{"compound": "Y3Co2Ga", "space_group": "P4/mmm", "system": "-0.75% biaxial strain in the (001) plane", "method": "PBEsol+DMFT", "γ [mJ/(mol K²)]": 26.958}
{"compound": "orthorhombic CrV6Si", "space_group": "Amm2", "method": "r²SCAN", "formation energy relative to the convex hull [meV per atom]": 63, "crystal binding energy relative to isolated atoms [eV per atom]": 4.72, "electronic density of states at the Fermi level N(EF) [per eV per atom]": 0.89, "band value of the electronic specific heat coefficient [mJ/(mol K²)]": 16.80, "ρ_calc [g cm⁻³]": 6.28}
{"compound": "CaCuP", "space_group": "P63/mmc", "method": "r²SCAN", "formation energy relative to the convex hull [meV per atom]": 0.0, "crystal binding energy relative to isolated atoms [eV per atom]": 4.12, "electronic density of states at the Fermi level N(EF) [per eV per atom]": 0.04, "band value of the electronic specific heat coefficient [mJ/(mol K²)]": 0.27, "ρ_calc [g cm⁻³]": 4.07}
{"compound": "tetragonal zinc germanium diphosphide (ZnGeP2)", "space_group": "P-4m2", "observed": "ZnGeP2 (I-42d): standard entropy 121.4 J/(mol K)", "method": "r²SCAN", "phonon entropy Sph(50 K) [J/(mol K)]": 8.4, "phonon entropy Sph(100 K) [J/(mol K)]": 29.6, "phonon entropy Sph(200 K) [J/(mol K)]": 71.6, "phonon entropy Sph(298 K) [J/(mol K)]": 104.4, "phonon entropy Sph(600 K) [J/(mol K)]": 169.2, "phonon entropy Sph(1000 K) [J/(mol K)]": 219.2}
{"compound": "hexagonal CuNiCa2P2", "space_group": "P-6m2", "method": "r²SCAN", "formation energy relative to the convex hull [meV per atom]": 7, "crystal binding energy relative to isolated atoms [eV per atom]": 4.26, "electronic density of states at the Fermi level N(EF) [per eV per atom]": 0.28, "band value of the electronic specific heat coefficient [mJ/(mol K²)]": 3.90, "ρ_calc [g cm⁻³]": 4.05}
{"compound": "tetragonal Sn2GaMgBa", "space_group": "I-4m2", "method": "r²SCAN", "formation energy relative to the convex hull [meV per atom]": 64, "crystal binding energy relative to isolated atoms [eV per atom]": 3.08, "electronic density of states at the Fermi level N(EF) [per eV per atom]": 0.50, "band value of the electronic specific heat coefficient [mJ/(mol K²)]": 5.85, "ρ_calc [g cm⁻³]": 5.44, "ΔHf (incl. SOC) [eV per atom]": -0.460}
{"compound": "Pd8Bi3Te", "space_group": "Cm", "method": "r²SCAN", "formation energy relative to the convex hull [meV per atom]": 104, "crystal binding energy relative to isolated atoms [eV per atom]": 3.68, "electronic density of states at the Fermi level N(EF) [per eV per atom]": 0.50, "band value of the electronic specific heat coefficient [mJ/(mol K²)]": 14.2, "ρ_calc [g cm⁻³]": 11.01, "ΔHf (incl. SOC) [eV per atom]": -0.142}
{"compound": "orthorhombic CuK2P", "space_group": "Cmcm", "method": "r²SCAN+rVV10", "phonon entropy Sph(50 K) [J/(mol K)]": 20.8, "phonon entropy Sph(100 K) [J/(mol K)]": 59.2, "phonon entropy Sph(200 K) [J/(mol K)]": 115.6, "phonon entropy Sph(298 K) [J/(mol K)]": 152.4, "phonon entropy Sph(600 K) [J/(mol K)]": 220.0, "phonon entropy Sph(1000 K) [J/(mol K)]": 270.8}
{"compound": "orthorhombic InRu2Hf", "space_group": "Immm", "method": "PBEsol+DMFT", "γ [mJ/(mol K²)]": 11.384}
{"compound": "HfNi2Si2", "space_group": "I4/mmm", "method": "PBEsol+DMFT", "γ [mJ/(mol K²)]": 5.660}
{"compound": "orthorhombic ordered LaSe0.2S0.8", "space_group": "Immm", "method": "r²SCAN+rVV10", "formation energy relative to the convex hull [meV per atom]": 7, "crystal binding energy relative to isolated atoms [eV per atom]": 6.04, "electronic density of states at the Fermi level N(EF) [per eV per atom]": 0.58, "band value of the electronic specific heat coefficient [mJ/(mol K²)]": 2.74, "ρ_calc [g cm⁻³]": 5.80}
{"compound": "tetragonal Cu2EuGe2", "space_group": "I4/mmm", "method": "r²SCAN", "isochoric heat capacity CV at T = 50 K [J/(mol K)]": 45.5, "isochoric heat capacity CV at T = 100 K [J/(mol K)]": 88.5, "isochoric heat capacity CV at T = 200 K [J/(mol K)]": 113.5, "isochoric heat capacity CV at T = 298 K [J/(mol K)]": 119.5, "isochoric heat capacity CV at T = 600 K [J/(mol K)]": 123.5, "isochoric heat capacity CV at T = 1000 K [J/(mol K)]": 124.0}
{"compound": "a-SiGeCaOx (Si:Ge:Ca = 56:36:8)", "method": "r²SCAN+rVV10", "remark": "a learned potential made the glass", "S_vib(300 K) [k_B per atom]": 1.97, "E_ZPE [meV per atom]": 92.6}
{"compound": "tetragonal Ga8Co4Sr", "space_group": "I4/mmm", "method": "r²SCAN", "formation energy relative to the convex hull [meV per atom]": 96, "crystal binding energy relative to isolated atoms [eV per atom]": 3.54, "electronic density of states at the Fermi level N(EF) [per eV per atom]": 0.41, "band value of the electronic specific heat coefficient [mJ/(mol K²)]": 12.7, "ρ_calc [g cm⁻³]": 7.53}
{"compound": "cubic CoFe7", "space_group": "Im-3m", "method": "r²SCAN", "formation energy relative to the convex hull [meV per atom]": 8, "crystal binding energy relative to isolated atoms [eV per atom]": 4.73, "electronic density of states at the Fermi level N(EF) [per eV per atom]": 0.74, "band value of the electronic specific heat coefficient [mJ/(mol K²)]": 14.08, "ρ_calc [g cm⁻³]": 8.09}
{"compound": "tetragonal CuCe2O2Se2", "space_group": "P42/nmc", "method": "r²SCAN", "formation energy relative to the convex hull [meV per atom]": 0.0, "crystal binding energy relative to isolated atoms [eV per atom]": 5.76, "electronic density of states at the Fermi level N(EF) [per eV per atom]": 0.91, "band value of the electronic specific heat coefficient [mJ/(mol K²)]": 15.05, "ρ_calc [g cm⁻³]": 6.87}